Simulation summary

CsNi(SeO₄)₂ (R-3) | r2SCAN+U | splitting between the top valence band and the next same-spin band: 0.15 eV
BaCoF₅ (C2/m) | r2SCAN+U | splitting between the top valence band and the next same-spin band: 0.23 eV
Sr₃Co₂TaO₉ (C2) | r2SCAN+U | splitting between the top valence band and the next same-spin band: 0.31 eV
FrNaHgF6 (P312) | r²SCAN | splitting between the top valence band and the next same-spin band: 0.00 eV
CeAg₂CuCl₈ (P-1) | r2SCAN+rVV10 | splitting between the top valence band and the next same-spin band: 0.01 eV
Na₃Ca₂OsO₆ (C2/m) | r²SCAN | splitting between the top valence band and the next same-spin band: 0.04 eV
Na2PbNiF6 (C2/m) | r2SCAN+U | splitting between the top valence band and the next same-spin band: 0.11 eV
CaV₅O₇ (P2₁/c) | r2SCAN+U | splitting between the top valence band and the next same-spin band: 0.00 eV
YbB₂O₄Cl (P-1) | r²SCAN | splitting between the top valence band and the next same-spin band: 0.41 eV | energy separation between the spin-up and spin-down valence-band maxima: 0.06 eV
Ra3Tc2O7 (I4/mmm) | r²SCAN | splitting between the top valence band and the next same-spin band: 0.00 eV
Na4PdIn3O8 (C2/m) | r²SCAN | splitting between the top valence band and the next same-spin band: 0.87 eV
ZnNiF₄ (Cmmm) | r2SCAN+U | splitting between the top valence band and the next same-spin band: 0.22 eV
RbLi2CeBr6 (R-3) | r2SCAN+U | splitting between the top valence band and the next same-spin band: 1.48 eV | energy separation between the spin-up and spin-down valence-band maxima: 1.46 eV
MgCoTi(PO₄)₃ (R3c) | r2SCAN+U | splitting between the top valence band and the next same-spin band: 0.03 eV
MgTi2O4 (I41/a) | r2SCAN+U | splitting between the top valence band and the next same-spin band: 0.00 eV
GaVO₃ (P2₁/m) | r2SCAN+U | splitting between the top valence band and the next same-spin band: 0.21 eV
Sr₂FeRuO₆ (Fm-3m) | r2SCAN+U | splitting between the top valence band and the next same-spin band: 0.02 eV
Li₂ZnMnCl₆ (R3) | r2SCAN+U | splitting between the top valence band and the next same-spin band: 0.00 eV
TlMn(BO₃)₂ (P-1) | r2SCAN+U | splitting between the top valence band and the next same-spin band: 0.76 eV
MgMn3O(PO4)3 (P21/m) | r2SCAN+U | splitting between the top valence band and the next same-spin band: 0.00 eV
AgMnPdO4 (Imma) | r2SCAN+U | splitting between the top valence band and the next same-spin band: 0.20 eV
KCuPd₂F₈ (P-1) | r²SCAN | splitting between the top valence band and the next same-spin band: 0.43 eV
Mn₂P₂S₇ (C2) | r²SCAN | splitting between the top valence band and the next same-spin band: 0.09 eV
CaCu3(P2O7)2 (P21/c) | r²SCAN | splitting between the top valence band and the next same-spin band: 0.01 eV